{"formula": "intermetallic Pt5Pd", "sg": "No. 10", "xc": "HSE06", "unit cell volume (6 atoms) [Å³]": 91.24, "volume per atom [Å³]": 15.21}
{"formula": "HgZnSTe", "sg": "Cm", "xc": "Stillinger-Weber (force field)", "volume of the unit cell (16 atoms) [Å³]": 421.5}